{"formula": "K3ThU2O9", "sg": "P3m1", "xc": "r2SCAN+U shifted to the HSE06 gap", "refractive index at long wavelengths": 1.96, "electronic permittivity": 3.84, "refractive index at 589 nm": 2.01, "birefringence at long wavelengths": 0.002, "birefringence at 589 nm": 0.002, "Abbe number": 27}
{"formula": "CuPdP2O7", "sg": "C2/c", "xc": "r2SCAN+U", "mean Bader basin volume (Cu) [Å³]": 10.7, "mean Bader basin volume (Pd) [Å³]": 17.9, "mean Bader basin volume (P) [Å³]": 2.8, "mean Bader basin volume (O) [Å³]": 14.3}